Simulation summary

When Cu1 Mg2 S4 Sc1 [I-42m] is calculated with r²SCAN-L, the unit-cell volume (16 atoms) is 346.1 Å³. We ran r2SCAN on S1 Sn3 Te2 [I4/mmm] and found that its cell volume V is 358.2 Å³ and its number of formula units Z is 2. We ran r2SCAN on Cu4SnSb [P4mm] and found that its volume of the conventional unit cell is 95.37 Å³, its number of atoms in the cell is 6 and its volume per atom is 15.90 Å³. We ran vdW-DF3-opt2 on I3 Ir2 La4 [P-3m1] and found that its cell volume is 294.9 Å³ and its number of formula units Z is 1. When scheelite-type LiScF<sub>4</sub> is calculated with PET-MAD-S 1.6+D3(BJ) (machine-learned potential), the cell volume V is 244.9 Å³ and the number of atoms in the cell is 24. We ran r²SCAN+rVV10 on Li2 Nb1 S4 V1 [Pmma] and found that its volume of the conventional unit cell is 243.5 Å³, its number of atoms in the cell is 16 and its volume per atom is 15.22 Å³. When Cu1 Rh3 [I4/mmm] is calculated with PET-OMat-S (machine-learned potential), the unit cell volume (16 atoms) is 217.9 Å³. When Ba1 Bi4 O8 Sr1 [Cm] is calculated with r²SCAN+D3(BJ), the unit-cell volume is 517.1 Å³ and the number of formula units Z is 2. When Rh1 Sn2 [Fm-3m] is calculated with SevenNet-0 (machine-learned potential), the volume of the unit cell (12 atoms) is 265.5 Å³ and the volume per atom is 22.13 Å³. When Fe4 Mn1 Y1 [F-43m] is calculated with r2SCAN, the cell volume V (24 atoms) is 359.0 Å³. When TaB [Fm-3m] is calculated with PET-OMat-S (machine-learned potential), the unit cell volume is 97.18 Å³ and the number of atoms in the cell is 8. We ran PBEsol on Co2 Ta1 V1 [P4/mmm] and found that its unit cell volume (Z = 1) is 50.12 Å³.